formula & space group & functional & vibrational Helmholtz energy A_vib at 50 K [meV atom⁻¹] & vibrational Helmholtz energy A_vib at 100 K [meV atom⁻¹] & vibrational Helmholtz energy A_vib at 200 K [meV atom⁻¹] & vibrational Helmholtz energy A_vib at 298 K [meV atom⁻¹] & vibrational Helmholtz energy A_vib at 600 K [meV atom⁻¹] & vibrational Helmholtz energy A_vib at 1000 K [meV atom⁻¹] \\
\hline
CaCu5-type YCu5 & - & r²SCAN & 28 & 25 & 5 & -26 & -163 & -405 \\
tetragonal Sr2Ca2As2O & I4/mmm & r²SCAN+rVV10 & 32 & 28 & 9 & -21 & -155 & -391 \\